DFT results

Q: What does PET-OMat-S (machine-learned potential) give for Mg2SiSe4 (I-42m)?
A: The wavenumber of the lowest-lying optical phonon at the Brillouin zone centre (negative if imaginary) is 54.81 cm^-1.

Task: estimate the DFT (r2SCAN) result for BaHfSb2O8 (P-3m1).
Answer: wavenumber of the lowest-lying optical phonon at the Brillouin zone centre (negative if imaginary) -60.62 cm^-1, direction-averaged optical dielectric constant 3.296, mean long-wavelength refractive index 1.815 and optical anisotropy Δn (n_e − n_o) -0.027

Task: estimate the DFT-PBEsol result for CrFe2Pd2 (I4/mmm) (at 1.5 GPa) (remark: doubtful).
Answer: wavenumber of the lowest-lying optical phonon at the Brillouin zone centre (negative if imaginary) 102.4 cm^-1

Task: estimate the PET-OMat-S (machine-learned potential) result for GeB2Se4 (I422).
Answer: wavenumber of the lowest-lying optical phonon at the Brillouin zone centre (negative if imaginary) -90.57 cm^-1